With DFT-r2SCAN, we obtain for the Si(001)–Ta interface an interfacial energy per unit area (γ_int) of -0.196 J m-2.
Calculations on the GaN(000-1)–OsB2 interface with DFT-r2SCAN yield an interfacial energy per unit area (γ_int) of 2.11 J m-2.
Calculations on the AlP(001)–PdSi interface with DFT-r2SCAN yield an interfacial energy per unit area (γ_int) of 0.91 J m-2.
With DFT-r2SCAN, we obtain for RhSb on Ge(001) an interfacial energy per unit area (γ_int) of 0.58 J m-2.
Calculations on the InAlAs2(110)–NiSi2 interface with DFT-r2SCAN yield an interfacial energy per unit area (γ_int) of 1.02 J m-2.
Calculations on the 3C-SiC(110)–Zr3Au interface with DFT-r2SCAN yield an interfacial energy per unit area (γ_int) of 1.25 J m-2.
Calculations on the CdS(000-1)–Sr interface with DFT-r2SCAN yield an interfacial energy per unit area (γ_int) of -4.73 J m-2.
With DFT-r2SCAN, we obtain for Mg2Y on Si(111) an interfacial energy per unit area (γ_int) of -0.17 J m-2.
Calculations on the diamond(001)–Hf2Cu interface with DFT-r2SCAN yield an interfacial energy per unit area (γ_int) of 2.48 J m-2.
Calculations on the GaP(110)–WC interface with DFT-r2SCAN yield an interfacial energy per unit area (γ_int) of 2.28 J m-2.
With DFT-r2SCAN, we obtain for the c-BN(001)–PdH interface an interfacial energy per unit area (γ_int) of 2.92 J m-2.
With DFT-r2SCAN, we obtain for the 3C-SiC(001)–Pt2Si interface an interfacial energy per unit area (γ_int) of 1.26 J m-2.
Calculations on the GaAs(110)–Zr2Rh interface with DFT-r2SCAN yield an interfacial energy per unit area (γ_int) of -0.31 J m-2.
With DFT-r2SCAN, we obtain for the β-Ga2O3(010)–ZrC interface an interfacial energy per unit area (γ_int) of -1.80 J m-2.
With DFT-r2SCAN, we obtain for the Si(110)–Zr5Si3 interface, with segregated Y an interfacial energy per unit area (γ_int) of 0.32 J m-2.
Calculations on NbIr3 on AlSb(110) with DFT-r2SCAN yield an interfacial energy per unit area (γ_int) of 1.02 J m-2.
With DFT-r2SCAN, we obtain for MgGa2 on In2AsP(110) an interfacial energy per unit area (γ_int) of 0.37 J m-2.
With DFT-r2SCAN, we obtain for the InAlAs2(110)–LaSi2 interface an interfacial energy per unit area (γ_int) of -0.147 J m-2.
With DFT-r2SCAN, we obtain for Ni2Si on GaP(110) an interfacial energy per unit area (γ_int) of 1.19 J m-2.
Calculations on the Ge(001)–ZrGe interface with DFT-r2SCAN yield an interfacial energy per unit area (γ_int) of 1.41 J m-2.
With DFT-r2SCAN, we obtain for the Si(001)–Zr2Pd interface an interfacial energy per unit area (γ_int) of -0.61 J m-2.
With DFT-r2SCAN, we obtain for the 4H-SiC(0001)–YNi5 interface an interfacial energy per unit area (γ_int) of 1.01 J m-2.
Calculations on Rh2Si on O-terminated diamond(110) with DFT-r2SCAN yield an interfacial energy per unit area (γ_int) of -0.21 J m-2.
Calculations on the Ga2AsSb(001)–Pd interface with DFT-r2SCAN yield an interfacial energy per unit area (γ_int) of -2.20 J m-2.